GaInO4Sr [Pnma, no. 62] | r2SCAN | conventional cell volume (28 atoms): 419.4 Å³ | volume per atom: 14.98 Å³
BrLi [P6_3/mmc, no. 194] | r2SCAN | volume of the conventional unit cell (Z = 2): 82.04 Å³ | volume per atom: 20.51 Å³
Al4As2PSb [Cm, no. 8] | PBEsol | unit-cell volume: 378.5 Å³ | number of formula units Z: 2
LiO6Pb2Sc [R3, no. 146] | vdW-DF | conventional cell volume (hexagonal axes): 411.3 Å³ | number of formula units Z: 3
MgPd2Ag [Fm-3m] | LDA | unit cell volume: 239.9 Å³ | number of atoms in the cell: 16 | volume per atom: 14.99 Å³
CaTe [P6_3/mmc, no. 194] | CHGNet 0.3.0 (machine-learned potential) | cell volume: 132.2 Å³ | number of formula units Z: 2
CaNiSi2 [P6_3/mmc, no. 194] | r2SCAN+rVV10 | volume of the conventional unit cell (Z = 2): 136.4 Å³ | volume per atom: 17.06 Å³
Zr2Al [I4/mcm] | PBE | cell volume V: 252.6 Å³ | number of atoms in the cell: 12
La6S12U [R-3, no. 148] | r2SCAN+rVV10 | unit-cell volume (hexagonal axes, 57 atoms): 1556 Å³
La3RuTe [Pnma, no. 62] | r2SCAN+rVV10 | unit cell volume: 602.6 Å³ | number of atoms in the cell: 20
GaO [Immm, no. 71] | r2SCAN+rVV10 | unit-cell volume: 105.9 Å³ | number of atoms in the cell: 8
Ca2O8Ti3 [Cmm2, no. 35] | r2SCAN | volume of the conventional unit cell: 339.8 Å³ | number of formula units Z: 2
NbPtSn2Te8 [P2/m, no. 10] | rev-vdW-DF2 | unit-cell volume: 352.7 Å³ | number of formula units Z: 1 | volume per atom: 29.39 Å³
Bi2CaO6 [P-31m, no. 162] | LAK | unit cell volume (Z = 1): 134.3 Å³
CaCu3Si3Y2 [P-6m2, no. 187] | r2SCAN | unit cell volume: 172.7 Å³ | number of atoms in the cell: 9
C4Si3W [Cm, no. 8] | PBEsol | cell volume (Z = 2): 177.0 Å³